## BaMnP2Se8 (No. 147)
r2SCAN+rVV10 results
E_above_hull: 104 meV atom⁻¹
cohesive energy of the solid: 3.48 eV atom⁻¹
N(E_F): 0.08 per eV per atom
unenhanced Sommerfeld coefficient γ: 2.3 mJ/(mol K²)
theoretical density: 5.00 g/cm³